DFT results

* hcp zirconium: PBEsol (remark: without LO-TO splitting) highest phonon wavenumber at q = 0 (without LO–TO splitting) 162 cm-1
* Hf2TaC3 (space group P-3m1): LDA volume 11.5 Å^3/atom